Calculated properties

When the chromium ruthenium oxide CrRuO4 [P21/m] is calculated with r2SCAN+U, the calculated band gap E$_g$ is 0.00 eV. When Tl$_3$TaTe$_4$ [I$\bar{4}$3m] (start: r²SCAN) is calculated with G0W0@r2SCAN, the min. E$_g$^dir (G0W0, r2SCAN start) is 2.24 eV and the energy difference between the lowest direct and fundamental quasiparticle gaps (G₀W₀, r²SCAN starting point) is 0.08 eV. When NiTeO$_4$ [P2/c] is calculated with r2SCAN, the formation enthalpy is -1.11 eV per atom. We ran r2SCAN+D3(BJ) on a two-dimensional structure of monoclinic molybdenum ditelluride (2 ML) and found that its cleaving energy is 0.43 J m-2.